tetragonal IrNaGe3 (space group I4mm) was studied in r²SCAN, where its crystallographic density Dx equals 7.38 g/cc, its E_compound − E_competing phases equals 84 meV atom⁻¹, its cohesive energy per atom equals 4.13 eV per atom and its DOS at EF equals 0.45 per eV per atom.